Calculated properties

Ag2PbO2 (C2/c), at 300 K by r²SCAN -> a-axis lattice thermal conductivity 2.6 W m⁻¹ K⁻¹, phonon thermal conductivity along b 1.7 W m⁻¹ K⁻¹, κL,c 2.4 W m⁻¹ K⁻¹
FeSeS (P21/c), at 300 K by r²SCAN -> lattice contribution to the thermal conductivity 24 W m⁻¹ K⁻¹, kL (no isotope scattering) 26 W m⁻¹ K⁻¹, lattice thermal conductivity including grain-boundary scattering (100 nm grains) 14 W m⁻¹ K⁻¹, phononic thermal diffusivity 10 mm²/s, heat capacity at constant volume (Cv) 2.40 MJ/(m³ K), heat-capacity-weighted anharmonic phonon linewidth as a percentage of frequency 0.23
AgInCr4Se8 (F-43m), at 600 K by r²SCAN -> lattice contribution to the thermal conductivity 2.7 W m⁻¹ K⁻¹, kL (no isotope scattering) 2.7 W m⁻¹ K⁻¹, lattice thermal conductivity including grain-boundary scattering (100 nm grains) 1.7 W m⁻¹ K⁻¹, phononic thermal diffusivity 1.5 mm²/s, heat capacity at constant volume (Cv) 1.82 MJ/(m³ K), heat-capacity-weighted anharmonic phonon linewidth as a percentage of frequency 2.3
Mg2Co3CrS8 (R-3m), at 300 K by r²SCAN -> lattice contribution to the thermal conductivity 20 W m⁻¹ K⁻¹, kL (no isotope scattering) 20 W m⁻¹ K⁻¹, lattice thermal conductivity including grain-boundary scattering (100 nm grains) 9.1 W m⁻¹ K⁻¹, phononic thermal diffusivity 9.6 mm²/s, heat capacity at constant volume (Cv) 2.08 MJ/(m³ K), heat-capacity-weighted anharmonic phonon linewidth as a percentage of frequency 0.46
Mg2ZnF6 (Pnnm), at 300 K by r²SCAN -> a-axis lattice thermal conductivity 4.8 W m⁻¹ K⁻¹, phonon thermal conductivity along b 8.2 W m⁻¹ K⁻¹, κL,c 7.4 W m⁻¹ K⁻¹
K2PrCl5 (Pnma), at 300 K by r2SCAN+rVV10 -> lattice contribution to the thermal conductivity 0.80 W m⁻¹ K⁻¹, kL (no isotope scattering) 0.81 W m⁻¹ K⁻¹, lattice thermal conductivity including grain-boundary scattering (100 nm grains) 0.71 W m⁻¹ K⁻¹, phononic thermal diffusivity 0.55 mm²/s, heat capacity at constant volume (Cv) 1.46 MJ/(m³ K), heat-capacity-weighted anharmonic phonon linewidth as a percentage of frequency 4.3
SrCa3Se4 (P4/mmm), at 600 K by r2SCAN+rVV10 -> a-axis lattice thermal conductivity 5.6 W m⁻¹ K⁻¹, phonon thermal conductivity along b 5.6 W m⁻¹ K⁻¹, κL,c 3.9 W m⁻¹ K⁻¹
rhombohedral calcium monouranate, at 300 K by r²SCAN -> a-axis lattice thermal conductivity 11 W m⁻¹ K⁻¹, phonon thermal conductivity along b 11 W m⁻¹ K⁻¹, κL,c 8.0 W m⁻¹ K⁻¹
CoAs2O4 (P42/m), at 600 K by r2SCAN+U -> lattice contribution to the thermal conductivity 2.7 W m⁻¹ K⁻¹, kL (no isotope scattering) 2.7 W m⁻¹ K⁻¹, lattice thermal conductivity including grain-boundary scattering (100 nm grains) 2.2 W m⁻¹ K⁻¹, phononic thermal diffusivity 0.98 mm²/s, heat capacity at constant volume (Cv) 2.72 MJ/(m³ K), heat-capacity-weighted anharmonic phonon linewidth as a percentage of frequency 4.4
LiCaSb (Pnma), at 600 K by r²SCAN -> a-axis lattice thermal conductivity 2.0 W m⁻¹ K⁻¹, phonon thermal conductivity along b 2.0 W m⁻¹ K⁻¹, κL,c 1.4 W m⁻¹ K⁻¹
hexagonal dirubidium hexafluoromanganate, at 300 K by r2SCAN+U -> a-axis lattice thermal conductivity 0.84 W m⁻¹ K⁻¹, phonon thermal conductivity along b 0.84 W m⁻¹ K⁻¹, κL,c 0.67 W m⁻¹ K⁻¹
KAl(CO3)2 (R-3), at 600 K by r²SCAN -> lattice contribution to the thermal conductivity 2.7 W m⁻¹ K⁻¹, kL (no isotope scattering) 2.7 W m⁻¹ K⁻¹, lattice thermal conductivity including grain-boundary scattering (100 nm grains) 2.4 W m⁻¹ K⁻¹, phononic thermal diffusivity 0.92 mm²/s, heat capacity at constant volume (Cv) 2.97 MJ/(m³ K), heat-capacity-weighted anharmonic phonon linewidth as a percentage of frequency 4.2